Simulation summary

Formula	Space group	System	Functional	Result
VNi2/BP(001) Schottky junction	-	-	r2SCAN	interface energy 1.30 J m⁻²
cubic GaFeMnCr	F-43m	-	r2SCAN	spectral reflectance R(λ) at 450 nm 49 %; spectral reflectance R(λ) at 550 nm 48 %; spectral reflectance R(λ) at 633 nm 45 %; spectral reflectance R(λ) at 650 nm 44 %
MnP-type PtSi(011)/Sn(100) interface	-	-	r²SCAN+rVV10	W_sep 1.61 J m⁻²; metal–substrate work of adhesion Wa (not exceeding 2σ_metal) 1.19 J m⁻²; contact angle 0 deg; interface spacing 2.07 Å
monoclinic InNaRbCl3	P2_1/m	-	HSE06	calculated smallest valence-to-conduction band separation at the same k-point 4.10 eV; bandgap calculated with spin–orbit coupling (SOC) 4.04 eV
AgNiAlF6	P-31c	-	r²SCAN+U	Pugh ratio (K/G) 3.06; P-wave velocity VP 4.55 km s⁻¹; vt 2.17 km s⁻¹; average speed of sound 2.44 km s⁻¹; Debye temperature 309 K; minimum lattice contribution to the thermal conductivity 0.89 W/(m·K)
tetragonal RhRuSc6	I4/mmm	-	r2SCAN	Drude plasma frequency 2.11 eV; rms band velocity at the Fermi level 2.54 ×10⁵ m/s; figure of merit ρ0λ 30.8 ×10⁻¹⁶ Ω m²; ħω_p,min 2.08 eV; maximum plasma frequency 2.13 eV; product of resistivity and electron mean free path along the most favourable axis 30.1 ×10⁻¹⁶ Ω m²
EuAmO4	R-3m	-	r2SCAN	net magnetization 1.7 Bohr magnetons per atom
AlB2-type vanadium diboride	-	-	r2SCAN	vanadium 3d occupation number per atom 3.9; V 3d-band center vs. EF (occupied states) -3.42 eV; boron 2p occupation number per atom 2.6; B 2p-band center vs. EF (occupied states) -6.34 eV
tetragonal double perovskite strontium zinc tungstate	-	-	r2SCAN	conduction-band density-of-states effective mass 3.9 m0; effective density of states at the conduction band edge at 300 K 2e+20 per cm³; spacing of the two lowest CBs 0.41 eV; effective hole mass 1.1 m0; hole DOS mass mdh 6.1 m0; effective DOS Nv (T = 300 K) 3.8e+20 per cm³
tetragonal Al2Ir3Ta	P4/mmm	-	SG4	K0 271 GPa
HfSnSe3	P21/m	-	r²SCAN+rVV10	single-layer ionisation potential 5.20 eV; electron affinity EEA of the free-standing monolayer 4.78 eV; layer height h from lowest to highest nucleus 6.54 Å; d_interlayer (bulk) 9.49 Å; closest interlayer contact distance 3.83 Å
trigonal ZnMgSe2	P3m1	(10-12)-oriented surface, terminated by a half-occupied layer of Mg, with Se beneath, from the bulk band edges	HSE06	surface IP 6.8 eV
triclinic Co4Na10O9	P-1	-	r²SCAN+U	average Bader charge of Na 0.85 e; average Bader charge of Co 1.03 e; average Bader charge of O -1.40 e
monoclinic Ta3Ca2O8	C2/m	-	MACE-MPA-0 (machine-learned potential)	formation energy per atom -2.9 eV per atom
monoclinic In8Ag2Sb4As3Te3	C2	-	r2SCAN	formation energy per atom -0.3 eV per atom
Sn3SiO8	I-42m	on the lattice of Zr3SiO8	vdW-DF	effective mass of electrons 0.11 m0